When tetragonal In4AlN4As (No. 119) is calculated with MACE-MPA-0 (machine-learned potential), the unit-cell volume (Z = 2) is 335.3 Å³ and the volume per atom is 16.76 Å³.
When B2 RuAl (Pm-3m) is calculated with GGA-PBEsol, the unit-cell volume (Z = 1) is 26.36 Å³.